Simulation summary

Within DFT-r2SCAN, MnMgTe4 [P21/c] is found to have a magnetic moment of 0.00 μB/formula unit.

Cr2IrB2 [Cmmm] was studied in DFT-r2SCAN, where its total spin moment equals 0.00 μB/formula unit.

AlCoRu [Cmcm] was studied in PBEsol+SOC (remark: another spin order may be lower), where its magnetic moment per formula unit equals 2.05 μB.

Sn4P3 [R-3m] was studied in DFT-PBE, where its total spin moment equals 0.00 μB per formula unit.